Simulation summary

formula  symmetry  method  volume of the unit cell (Z = 2) [Å³]
PbGe₂F₆  C2/m, No. 12  GGA-PBEsol  302.4